r2SCAN predicts that a (0 1 0) slab of Ga7InMg16P8N32 [Cm] has a specific surface energy of 2.0 J/m².
r2SCAN+rVV10 gives PtKRbP2 [Cmcm] a ΔE_hull of 32 meV per atom, a cohesive energy Ec of 3.61 eV/atom, a ρ of 4.64 g/cm3 and a formation energy per atom including spin-orbit coupling of -0.604 eV/atom.
HSE06 predicts that an I-42d ZnSnAs2(100)/I-42d ZnGeAs2(100) stack, lattice match 3 (remark: not checked against measurements) has a valence band offset of ZnSnAs2 with respect to ZnGeAs2 of 0.01 eV and a conduction band offset of ZnSnAs2 with respect to ZnGeAs2 of -0.37 eV.
r2SCAN+SOC gives GaLi2H5 [I4_1/amd] a hole-band spin splitting of 0.00 meV, a valence-band linear Rashba/Dresselhaus spin-splitting coefficient of 0.00 eV Å, a CB spin splitting of 0.00 meV and a SOC-induced spin-splitting parameter α (conduction band) of 0.00 eV Å.
PET-MAD-S 1.6 (machine-learned potential) gives WZnCa2O6 [I4/m] a minimum optical phonon frequency ω_min at the Γ point (imaginary modes negative) of -139.7 cm^-1.
r2SCAN gives a (11-21) slab of Zn3Ni2Y [P6/mmm] (spin polarisation off) a specific surface energy of 1.6 J/m².
r2SCAN gives LaAg2 [Imma] a Bader volume averaged over La sites of 23.9 Å3 and a Bader volume averaged over Ag sites of 24.6 Å3.
PBEsol predicts that GaCu2Mn [Fm-3m] has a bulk modulus of 143 GPa.
r2SCAN+rVV10 shifted to the HSE06 gap predicts that C14H8Cl2N2O2 [P2_1/c] has a real part of the refractive index for E ∥ b at 589 nm of 1.69, a principal refractive index at 589 nm (axis nearly normal to the ab plane) of 1.95 and an index of refraction at 589 nm along a principal axis tilted 4° from a of 2.28.
r2SCAN gives Al2In9Sr3 [Immm] a minimum In–Al interatomic distance of 2.87 angstrom, a shortest In–In bond length of 2.90 angstrom, a minimum Sr–Al interatomic distance of 3.46 angstrom and a minimum Sr–In interatomic distance of 3.53 angstrom.
r2SCAN+rVV10 predicts that RuLiCl6 [C2/m] has a magnitude of e²qQ/h at the Ru site of 29.8 MHz and a highest NQR transition frequency for Ru of 8.69 MHz.
r2SCAN predicts that In2PdLa8 [Immm] has a ħω_p of 2.33 eV, a r.m.s. Fermi speed of 2.54 ×10⁵ m/s, a product of electrical resistivity ρ and carrier mean free path λ of 24.9 ×10⁻¹⁶ Ω m², a ħω_p,min of 2.05 eV, a largest principal value of ωp of 2.77 eV and a resistivity scaling figure of merit ρλ for the best axis of 19.4 ×10⁻¹⁶ Ω m².
r2SCAN+rVV10 gives Rb2USe2S2 [Immm] an EFG tensor eigenvalue Vzz for S of 1.46 ×10²¹ V/m², an asymmetry parameter of the electric field gradient at S of 0.89, a magnitude of e²qQ/h at the S site of 2.44 MHz and a highest NQR transition frequency for S of 1.37 MHz.
r2SCAN with HSE06 band edges predicts that a S-on-B antisite defect in GaCu2BS4 [I-4] has a (+/0) level relative to the valence band maximum of 0.56 eV, a (+/0) level's depth below the conduction band minimum of 2.52 eV, a (0/−) level relative to the valence band maximum of 1.26 eV, a (0/−) level's depth below the conduction band minimum of 1.82 eV, a (−/2−) level relative to the valence band maximum of 1.55 eV and a (−/2−) level's depth below the conduction band minimum of 1.53 eV.
PBEsol+SOC predicts that CoAu7 [Fm-3m] (remark: not the ground state) has a DOS near EF (about ±0.2 eV) of 0.790 states/eV per atom, a largest single-site spin moment (m_max) of 1.847 μ_B and a highest atom-resolved orbital moment mL in absolute value of 0.160 μ_B.
SCAN predicts that ZrHfCN [Pmma] has a theoretical energy band gap of 0.0 eV.